Simulation summary

According to DFT-HSE06, tetragonal O₂Sr in No. 139 has a calculated band gap of 4.76 eV.

At the DFT-HSE06 level, a statistically disordered mixed crystal of V₀.₉Ti₀.₁O₂ in No. 62 shows a calculated band gap of 2.43 eV.

According to DFT-HSE06, monoclinic MgMnO₁₂V₄ in No. 5 has a calculated band gap of 2.83 eV.

At the DFT-HSE06 level, monoclinic Li₄O₆SnV in No. 5 shows a calculated band gap of 2.92 eV.

According to MS2, trigonal Al₃As₂Sb in No. 156 (+2% biaxial (0001) strain at constant perpendicular cell length) has a calculated band gap of 1.18 eV.

At the DFT-HSE06 level, BaPdZrS3 in P21/m shows a calculated band gap of 0.41 eV.

At the DFT-HSE06 level, Sr2MnNpS6 in P21/c shows a calculated band gap of 0.21 eV.

According to DFT-HSE06, Li4Ta3Mo4Re3N16 in Amm2 has a calculated band gap of 0.86 eV.